face-centered cubic Rn
functional: HSE06+D3
theoretical energy band gap: 6.1 eV

NaHg2GaS4 (I-42m), +2.25% biaxial strain in the (001) plane
functional: HSE06
theoretical direct gap Eg,dir: 1.592 eV
hole conductivity effective mass (directional harmonic mean): 0.420 m_0
E_strained − E_unstrained: 3.164 meV/atom
⟨σ∥⟩ (tension positive): 0.936 GPa

half-Heusler MnNiSb
functional: r2SCAN
lightness (L*): 69
colour parameter a*: -2
CIE b*: -6
chroma (C*ab): 6

LiPoO2Br (P21/m)
functional: HSE06
theoretical energy band gap: 4.2 eV

Ho3Ga4 (Immm)
functional: r2SCAN+rVV10
formation energy per atom: -0.8 eV atom⁻¹

Pd4Cu3Al2 (I4/mmm), (110) surface
functional: PBEsol
surface energy: 1.6 J/m2

La2SnF8 (R-3m)
functional: HSE06
theoretical energy band gap: 4.9 eV

SrAs2O6 (P-31m), substitutional La impurity at the Sr site
functional: r2SCAN with HSE06 band edges
unpaired electron number in the q = +1 state: 0.00
unpaired electron number in the q = 0 state: 1
unpaired electron number in the q = -1 state: 0.00

Th3P4-type Sm3S4(332) slab
functional: r2SCAN
surface energy: 0.7 J/m2

UNi5Si3 (Pnma)
functional: r2SCAN
cell volume per atom: 13 Å³ per atom

Al4P3As (R3m), P = 8 GPa
functional: vdW-DF-cx
theoretical direct gap Eg,dir: 2.090 eV

Sc3TiCo2 (Cmcm)
functional: r2SCAN
EFG Vzz (Ti): 3.95 ×10²¹ V/m²
asymmetry parameter of the electric field gradient at Ti: 0.49
absolute value of the nuclear quadrupole coupling constant of titanium: 23.6 MHz
Ti NQR frequency ν_NQR (highest line): 4.93 MHz
EFG Vzz (Co): -4.80 ×10²¹ V/m²
asymmetry parameter of the electric field gradient at Co: 0.03